First-principles data

rutile ruthenia by PET-OMAD-S (machine-learned potential) => unit cell volume (Z = 2) 61.75 Å³
sodium zinc antimonide (NaZnSb) (P63mc) by PBE => unit cell volume 140.3 Å³, number of formula units Z 2, volume per atom 23.39 Å³
Mo2W2Se3S5 (Cm) by r²SCAN+rVV10+SOC => unit cell volume 457.9 Å³, number of formula units Z 2, volume per atom 19.08 Å³
HfTa3C4 (Cmmm) by PET-OMat-S (machine-learned potential) => unit cell volume (16 atoms) 184.1 Å³
KEuGe2O6 (P4/mmm) by r2SCAN => unit cell volume 107.8 Å³, number of atoms in the cell 10
Ca2ZnGeO5 (Pnma) by PBEsol => unit cell volume 460.8 Å³, number of formula units Z 4, volume per atom 12.80 Å³
MgAl2O4 (Cmcm) by HSE06 => unit cell volume 237.6 Å³, number of formula units Z 4, volume per atom 8.487 Å³
cobalt monoboride (CoB) (Cmcm) by PBE => unit cell volume 62.44 Å³, number of atoms in the cell 8
GaPGeS (P3m1) by PET-OMat-S+D3(BJ) (machine-learned potential) => unit cell volume 84.56 Å³, number of formula units Z 1
Nb3Ru3GeSi2 (P-62m) by PET-MAD-S 1.6 (machine-learned potential) => unit cell volume (Z = 1) 134.7 Å³
PbGe (P3m1) by vdW-DF3-opt1 => unit cell volume (Z = 3) 174.1 Å³, volume per atom 29.01 Å³
VNbN2 (P3m1) by PBE => unit cell volume (4 atoms) 47.84 Å³
ordered Sn0.75Ge0.25Se (R3m) by PET-MAD-S 1.6 (machine-learned potential) => unit cell volume (hexagonal axes) 680.1 Å³, number of atoms in the cell 24
V2W2C3 (Imm2) by r2SCAN => unit cell volume (Z = 2) 149.6 Å³, volume per atom 10.68 Å³
KV2O4(IO3)3 (Ima2) by r2SCAN => unit cell volume 1147 Å³, number of formula units Z 4
RuPdInGa (Pmmm) by PBEsol => unit cell volume 60.92 Å³, number of atoms in the cell 4